KAs (space group P2_12_12_1) / r2SCAN, harmonic / zero-point energy (r2SCAN) 22.0 meV/atom / harmonic vibrational entropy at 298 K from r2SCAN 84.6 J/(mol K)
Ba10CuB5N12 (space group C2/m) / r2SCAN+rVV10, harmonic / zero-point energy (r2SCAN) 65.6 meV/atom / harmonic vibrational entropy at 298 K from r2SCAN 851 J/(mol K)
CuGeAs2 (space group I-42d) / r2SCAN, harmonic / zero-point energy (r2SCAN) 31.0 meV/atom / harmonic vibrational entropy at 298 K from r2SCAN 138.4 J/(mol K)